First-principles data

tetragonal VNi6In (P4/mmm) / LDA / unit-cell volume (Z = 1) 90.00 Å³
hexagonal Sc3In2Ga3 (P-6m2) / LDA / unit-cell volume (8 atoms) 157.9 Å³
rhombohedral Cu2NiMnO6 (R3) / r²SCAN+U / unit-cell volume (hexagonal axes) 282.3 Å³ / number of formula units Z 3
monoclinic KTlPdClBr3 (Pm) / r²SCAN+SOC / unit-cell volume (7 atoms) 232.6 Å³ / volume per atom 33.24 Å³
ZrWSe5 (I4mm) / PBE (remark: doubtful) / unit-cell volume 576.4 Å³ / number of atoms in the cell 14
Mn4FeNi3 (Pmmm) / SevenNet-0 (machine-learned potential) / unit-cell volume 97.28 Å³ / number of formula units Z 1
monoclinic HfZr3Cu2 (P2/m) / vdW-DF-cx / unit-cell volume 223.0 Å³ / number of atoms in the cell 12
tetragonal CuNi2Si (P4/mmm) / PBEsol / unit-cell volume (Z = 1) 42.78 Å³
monoclinic Sn2GeSi5 (Pm) / PET-MAD-S 1.6 (machine-learned potential) / unit-cell volume (8 atoms) 191.2 Å³ / volume per atom 23.90 Å³
tetragonal KSrI3 (P4/mbm) / r2SCAN / unit-cell volume (10 atoms) 489.1 Å³
tetragonal BaRuGe3 (I4mm) / r2SCAN / unit-cell volume 214.4 Å³ / number of formula units Z 2 / volume per atom 21.44 Å³
CaGeCl4 (C2/m) / vdW-DF2 / unit-cell volume 340.0 Å³ / number of formula units Z 2